Computed values

1. TlVO2(TeO3) in Pna21: r2SCAN unit-cell volume 497.9 Å³, number of formula units Z 4
2. trigonal BaTa2O6 in P-31m, #162: HSE06 volume of the unit cell (Z = 1) 140.9 Å³
3. La4As3Se in P2/c: r2SCAN+rVV10 unit-cell volume 465.4 Å³, number of formula units Z 2
4. rhombohedral CdCu2Zn2Se5 in R3m, #160: PBEsol unit cell volume (hexagonal axes, 30 atoms) 665.9 Å³, volume per atom 22.20 Å³
5. GeS2 in I-42d: r2SCAN cell volume (12 atoms) 290.5 Å³
6. tetragonal Ti3ZnAl2 in P4/mmm, #123: HSE12s volume of the conventional unit cell 95.19 Å³, number of formula units Z 1, volume per atom 15.87 Å³
7. tetragonal ordered Hg0.2Zn0.8Te in I-4m2, #119: r2SCAN unit cell volume (20 atoms) 597.2 Å³
8. tetragonal K3Zn2F7 in I4/mmm, #139: MS0 unit cell volume 352.7 Å³, number of atoms in the cell 24
9. rhombohedral Ge2SeTe in R-3m, #166: PET-MAD-S 1.6 (machine-learned potential) conventional cell volume (hexagonal axes) 294.4 Å³, number of formula units Z 3
10. PbSnO2Br2 in P4mm: rev-vdW-DF2 cell volume 124.0 Å³, number of atoms in the cell 6, volume per atom 20.66 Å³
11. AuAlSSe in R3m: PBE unit cell volume (hexagonal axes) 226.8 Å³, number of atoms in the cell 12
12. tetragonal Pt4GeSi in P4/mmm, #123: r2SCAN unit cell volume 96.33 Å³, number of formula units Z 1
13. cubic BAs: GFN1-xTB (tight binding) cell volume 104.5 Å³, number of atoms in the cell 8, volume per atom 13.06 Å³
14. monoclinic Mo2SSeTe2 in Cm, #8: HSE06+D3 volume of the unit cell 262.9 Å³, number of formula units Z 2, volume per atom 21.91 Å³
15. HfTiN in P3m1: r2SCAN unit cell volume (3 atoms) 41.98 Å³, volume per atom 13.99 Å³
16. montroydite (HgO) in Pnma, #62: r2SCAN unit cell volume 133.9 Å³, number of atoms in the cell 8
17. rhombohedral Pb2SiC in R3m, #160: HISS cell volume (hexagonal axes, 24 atoms) 511.3 Å³, volume per atom 21.31 Å³
18. hexagonal CrGe2 in P6_222, #180: r2SCAN conventional cell volume 122.4 Å³, number of formula units Z 3
19. orthorhombic ordered Hg0.5Zn0.5Te in Ibam, #72: r2SCAN+rVV10 unit cell volume (16 atoms) 477.4 Å³, volume per atom 29.84 Å³
20. monoclinic Ni11Pt2B12 in C2/m, #12: r2SCAN unit cell volume (100 atoms) 847.0 Å³
21. wurtzite GaP: SevenNet-0 (machine-learned potential) volume of the conventional unit cell 83.50 Å³, number of atoms in the cell 4
22. monoclinic TaVO5 in Pm, #6: LDA conventional cell volume 83.11 Å³, number of atoms in the cell 7
23. tetragonal Ca3InSn2 in P4/mmm, #123: r2SCAN unit cell volume 170.5 Å³, number of atoms in the cell 6, volume per atom 28.42 Å³
24. cubic Hf3SiO8 in P-43m, #215: PBEsol conventional cell volume 122.7 Å³, number of atoms in the cell 12
25. hexagonal TiWAl in P-6m2, #187: r2SCAN unit-cell volume 47.38 Å³, number of atoms in the cell 3
26. orthorhombic MgCd4Te5 in Imm2, #44: MACE-MPA-0 (machine-learned potential) cell volume 727.8 Å³, number of formula units Z 2
27. C4H8N2Se4 in C2/m: rVV10 unit cell volume (36 atoms) 552.6 Å³
28. tetragonal MgZnInAl2 in I4mm, #107: r2SCAN conventional cell volume 200.4 Å³, number of atoms in the cell 10
29. half-Heusler ScPtSn: MS-PBEl unit cell volume 260.2 Å³, number of atoms in the cell 12, volume per atom 21.68 Å³
30. trigonal Ga6NP5 in P3m1, #156: GFN1-xTB (tight binding) unit-cell volume 252.4 Å³, number of formula units Z 1
31. monoclinic TaW2 in P2_1/m, #11: r2SCAN volume of the unit cell (Z = 2) 98.94 Å³
32. rhombohedral PdBr2 in R-3m, #166: rev-vdW-DF2 volume of the conventional unit cell (hexagonal axes, 9 atoms) 213.7 Å³, volume per atom 23.74 Å³